1. Mn₂MgSr₃O₇ (Pmm2): r²SCAN+U energy above hull (E_hull) 65 meV atom⁻¹, DOS(E_F) 0.05 per eV per atom, bare Sommerfeld coefficient 1.6 mJ/(mol K²), mass density 4.97 g/cm3
2. pyrochlore calcium pyroantimonate (Ca2Sb2O7): r²SCAN, harmonic upper edge divided by lower edge of the lowest-frequency gap in the r2SCAN phonon spectrum (set to 1 without a gap) 1.01, r2SCAN ZPE 69.3 meV atom⁻¹, lattice vibrational entropy (r2SCAN, T = 298 K) 195 J/(mol K)